First-principles data

NiGa (space group R-3m)
functional: PET-OMAD-S (machine-learned potential)
ν_VRH: 0.412

LaBiTe3 (space group C2/m)
functional: r²SCAN+rVV10
remark: without LO-TO splitting
highest Γ-point phonon frequency: 155 cm-1

Eu(PF6)F (space group R3)
functional: r²SCAN+rVV10
density ρ: 4.80 g/cc
signed distance to the hull of all other phases (positive above): 113 meV/atom
cohesion energy: 4.59 eV atom⁻¹

Bi2Si2O7 (space group P21/m)
functional: DFT (r2SCAN)
ΔH_f: -2.25 eV atom⁻¹

potassium chromate (K2CrO4) (space group C2/m)
functional: DFT (r2SCAN)
density ρ: 2.77 g/cc
signed distance to the hull of all other phases (positive above): 9 meV/atom
cohesion energy: 4.50 eV atom⁻¹
expt.: K2CrO4 (tarapacaite, Pnma): density 2.73 g/cm³

CeOs2Si2 (space group I4/mmm), no spin
functional: DFT (r2SCAN)
volume: 17.1 A^3/atom

BaMg2Bi2 (space group P-3m1)
functional: HSE06@PBE
calculated electronic band gap: 1.21 eV

PtO (space group P42/mmc)
functional: r²SCAN+rVV10
ΔH_f: -0.41 eV atom⁻¹
expt.: formation enthalpy -71.18 kJ/mol, or -0.3689 eV/atom (298 K)

ilmenite-type magnesium metagermanate (space group R-3)
functional: hybrid DFT (HSE06)
ΔH_f: -2.20 eV atom⁻¹
expt.: MgGeO3 (phase not stated): formation enthalpy -1208.3 kJ/mol (298 K)

FeCoB2 (space group Amm2)
functional: DFT (PBEsol)
cell length a: 3.001 angstrom
b lattice parameter: 2.813 angstrom
c-axis lattice parameter: 7.242 angstrom
density ρ: 7.411 g/cc
average nearest-neighbor distance ⟨d_NN⟩: 1.958 angstrom
mean bond length at the Co site for 7-fold coordination: 2.097 angstrom

zinc-blende ZnS (space group F-43m), +1.2% biaxial strain in the (001) plane
functional: DFT (PBEsol)
min. optical phonon freq. at Γ (imag. as negative): 274.1 cm-1

Al3N2As (space group P3m1), on the lattice of Al3N2P
functional: DFT (PBEsol)
average DOS within approximately ±0.2 eV of the Fermi level: 0.180 states/eV per atom
free-carrier plasma energy averaged over all directions: 4.200 eV
intraband plasma frequency ω_p (E ∥ ab): 4.584 eV
Drude plasma energy ħω_p along the c axis: 3.299 eV
orientation-averaged ρλ product: 20.23 10⁻¹⁶ Ω m²
basal-plane ρλ: 17.41 10⁻¹⁶ Ω m²

CsCu2Br3 (space group Cmcm), at 3 GPa
functional: DFT (PBEsol)
static relative permittivity: 7.6

TaRhGe (space group Pnma)
functional: DFT (r2SCAN)
density ρ: 12.95 g/cc
signed distance to the hull of all other phases (positive above): 31 meV/atom
cohesion energy: 6.32 eV atom⁻¹
density of states at the Fermi energy: 0.17 per eV per atom

2H-lead iodide (space group P-3m1), two-dimensional structure, 1 layer
functional: CHGNet 0.3.0+D3(BJ) (machine-learned potential)
cleavage energy E_cl: 0.19 J m-2

w-boron nitride
functional: DFT (PBEsol)
aggregate compressional wave velocity V_P: 16.09 km s⁻¹
transverse sound velocity v_t of the polycrystalline aggregate: 10.55 km s⁻¹
θ_D from the mean sound velocity: 1906 K
expt.: longitudinal speed of sound 16000 m/s (wurtzite, orientational average, inelastic X-ray scattering), transverse speed of sound 11450 m/s, or 11.45 km/s (wurtzite, orientational average, inelastic X-ray scattering), Debye temperature 1400 K (wurtzite, 300 K)